r²SCAN+D4 gives LiC$_{32}$O$_{4}$N$_{2}$H$_{33}$ (space group P1) a volume of 8.5 Å³/atom.